crystal & space group & theory & theoretical band gap [eV] \\
\hline
AuAsF6 & C2/c, monoclinic & hybrid DFT (HSE06) & 3.4 \\